Computed values

According to r²SCAN+rVV10, Be3SiAs2Te2 (I-42d) has a r2SCAN phonon thermal conductivity in the a direction at 300 K from Boltzmann transport theory of 27.23 W m⁻¹ K⁻¹, a component of the lattice thermal conductivity tensor along b at 300 K (DFT-r2SCAN, BTE) of 27.23 W m⁻¹ K⁻¹, a lattice thermal conductivity along [001] at 300 K obtained by solving the BTE with r2SCAN force constants of 22.68 W m⁻¹ K⁻¹, a MFP below which phonons contribute 50% of κ_lat at 300 K (r²SCAN, BTE) of 425.6 nm, a mean κ_lat at 300 K with no phonon–isotope scattering (r2SCAN phonon BTE) of 29.44 W m⁻¹ K⁻¹ and a four-phonon contribution to the total scattering rate of heat-carrying phonons at 300 K (BTE, r2SCAN) of 4.9 %. At the r²SCAN+rVV10 level, ZnAl2Se2S2 (C2) shows a r2SCAN phonon thermal conductivity in the a direction at 300 K from Boltzmann transport theory of 9.64 W m⁻¹ K⁻¹, a component of the lattice thermal conductivity tensor along b at 300 K (DFT-r2SCAN, BTE) of 12.03 W m⁻¹ K⁻¹, a lattice thermal conductivity along [001] at 300 K obtained by solving the BTE with r2SCAN force constants of 10.22 W m⁻¹ K⁻¹, a MFP below which phonons contribute 50% of κ_lat at 300 K (r²SCAN, BTE) of 144.9 nm, a mean κ_lat at 300 K with no phonon–isotope scattering (r2SCAN phonon BTE) of 11.24 W m⁻¹ K⁻¹ and a four-phonon contribution to the total scattering rate of heat-carrying phonons at 300 K (BTE, r2SCAN) of 6.0 %. According to r²SCAN+rVV10, SnIn2ZnP4 (I-42m) has a r2SCAN phonon thermal conductivity in the a direction at 300 K from Boltzmann transport theory of 39.71 W m⁻¹ K⁻¹, a component of the lattice thermal conductivity tensor along b at 300 K (DFT-r2SCAN, BTE) of 39.71 W m⁻¹ K⁻¹, a lattice thermal conductivity along [001] at 300 K obtained by solving the BTE with r2SCAN force constants of 39.73 W m⁻¹ K⁻¹, a MFP below which phonons contribute 50% of κ_lat at 300 K (r²SCAN, BTE) of 456.1 nm, a mean κ_lat at 300 K with no phonon–isotope scattering (r2SCAN phonon BTE) of 42.28 W m⁻¹ K⁻¹ and a four-phonon contribution to the total scattering rate of heat-carrying phonons at 300 K (BTE, r2SCAN) of 21.3 %. At the r2SCAN level, Ga2CaN2 (R-3m) shows a r2SCAN phonon thermal conductivity in the a direction at 300 K from Boltzmann transport theory of 23.39 W m⁻¹ K⁻¹, a component of the lattice thermal conductivity tensor along b at 300 K (DFT-r2SCAN, BTE) of 23.39 W m⁻¹ K⁻¹, a lattice thermal conductivity along [001] at 300 K obtained by solving the BTE with r2SCAN force constants of 20.64 W m⁻¹ K⁻¹, a MFP below which phonons contribute 50% of κ_lat at 300 K (r²SCAN, BTE) of 50.9 nm, a mean κ_lat at 300 K with no phonon–isotope scattering (r2SCAN phonon BTE) of 23.34 W m⁻¹ K⁻¹ and a four-phonon contribution to the total scattering rate of heat-carrying phonons at 300 K (BTE, r2SCAN) of 3.7 %. According to r2SCAN, GaLi3Cs2O4 (Ibam) has a r2SCAN phonon thermal conductivity in the a direction at 300 K from Boltzmann transport theory of 4.46 W m⁻¹ K⁻¹, a component of the lattice thermal conductivity tensor along b at 300 K (DFT-r2SCAN, BTE) of 3.94 W m⁻¹ K⁻¹, a lattice thermal conductivity along [001] at 300 K obtained by solving the BTE with r2SCAN force constants of 0.84 W m⁻¹ K⁻¹, a MFP below which phonons contribute 50% of κ_lat at 300 K (r²SCAN, BTE) of 6.2 nm, a mean κ_lat at 300 K with no phonon–isotope scattering (r2SCAN phonon BTE) of 3.10 W m⁻¹ K⁻¹ and a four-phonon contribution to the total scattering rate of heat-carrying phonons at 300 K (BTE, r2SCAN) of 14.0 %. According to r2SCAN, SnHgTeO6 (P-31c) has a r2SCAN phonon thermal conductivity in the a direction at 300 K from Boltzmann transport theory of 5.26 W m⁻¹ K⁻¹, a component of the lattice thermal conductivity tensor along b at 300 K (DFT-r2SCAN, BTE) of 5.26 W m⁻¹ K⁻¹, a lattice thermal conductivity along [001] at 300 K obtained by solving the BTE with r2SCAN force constants of 3.03 W m⁻¹ K⁻¹, a MFP below which phonons contribute 50% of κ_lat at 300 K (r²SCAN, BTE) of 15.6 nm, a mean κ_lat at 300 K with no phonon–isotope scattering (r2SCAN phonon BTE) of 4.56 W m⁻¹ K⁻¹ and a four-phonon contribution to the total scattering rate of heat-carrying phonons at 300 K (BTE, r2SCAN) of 9.0 %. According to r2SCAN, Fe2Sr3O5 (Immm) (remark: without scattering by spins) has a r2SCAN phonon thermal conductivity in the a direction at 300 K from Boltzmann transport theory of 3.85 W m⁻¹ K⁻¹, a component of the lattice thermal conductivity tensor along b at 300 K (DFT-r2SCAN, BTE) of 6.32 W m⁻¹ K⁻¹, a lattice thermal conductivity along [001] at 300 K obtained by solving the BTE with r2SCAN force constants of 4.82 W m⁻¹ K⁻¹, a mean κ_lat at 300 K with no phonon–isotope scattering (r2SCAN phonon BTE) of 5.01 W m⁻¹ K⁻¹ and a maximum directional lattice thermal conductivity at 300 K from the Boltzmann transport equation with r2SCAN of 6.32 W m⁻¹ K⁻¹. According to r²SCAN+rVV10, In3AsSe3 (Cm) has a r2SCAN phonon thermal conductivity in the a direction at 300 K from Boltzmann transport theory of 1.96 W m⁻¹ K⁻¹, a component of the lattice thermal conductivity tensor along b at 300 K (DFT-r2SCAN, BTE) of 3.65 W m⁻¹ K⁻¹, a lattice thermal conductivity along [001] at 300 K obtained by solving the BTE with r2SCAN force constants of 1.88 W m⁻¹ K⁻¹, a MFP below which phonons contribute 50% of κ_lat at 300 K (r²SCAN, BTE) of 23.5 nm, a mean κ_lat at 300 K with no phonon–isotope scattering (r2SCAN phonon BTE) of 2.48 W m⁻¹ K⁻¹ and a four-phonon contribution to the total scattering rate of heat-carrying phonons at 300 K (BTE, r2SCAN) of 32.4 %.